Simulation summary

formula; space group; theory; rms vibrational amplitude of bismuth along a single axis at T = 0 K [angstrom]; rms vibrational amplitude of aluminum along a single axis at T = 0 K [angstrom]; rms vibrational amplitude of tellurium along a single axis at T = 0 K [angstrom]
BiAl2Te4; P4/nnc; r2SCAN+rVV10; 0.039; 0.055; 0.042